Simulation summary

CaMn2As2 (space group P-3m1) by UppASD on a fit to orders in HSE06 => T_N used for spin dynamics 352 K, frequency of the highest-energy spin-wave excitations at 300 K 12.2 THz, linewidth of the highest-frequency magnons at 300 K 3.7 THz